Computed values

We ran r²SCAN on the 193Ir Mössbauer spectrum of Zr6IrSe2 in P-62m, #189 and found that its isomer shift at Ir nuclei with respect to a metallic Ir absorber is 2.71 mm/s.